DFT results

| compound | space group | case | theory | defect's acceptor level, above the valence-band top [eV] | defect's deepest level, from the nearer band edge [eV] |
|---|---|---|---|---|---|
| Al₂MgO₄ spinel | Fd3̄m | antisite Mg on the Al sublattice | r²SCAN, against HSE06's band edges | 1.67 | 1.67 |
| GaTeI | Pbca | Sb replacing Te | r²SCAN+rVV10, against HSE06's band edges | 0.90 | 0.90 |
| Mo₃Sc₂O₁₂ | Pbcn | interstitial Ni atom | r²SCAN, against HSE06's band edges | 4.84 | 2.09 |
| BiSbTe₃ | R3m | interstitial O atom | r²SCAN+rVV10, against HSE06's band edges | 0.14 | 0.14 |
| MgO | Fm-3m | Na on Mg's site | r²SCAN, against HSE06's band edges | 1.17 | 1.17 |
| ZnCd₂MgSe₄ | I4̄ | Na replacing Cd | r²SCAN+rVV10, against HSE06's band edges | 0.44 | 0.44 |